crystal	space group	functional	interband part of Im ε(ω) at a photon energy of 3 eV	interband part of Im ε(ω) at a photon energy of 5 eV
La4BiSe3	#47	r²SCAN+rVV10	5.3	8.4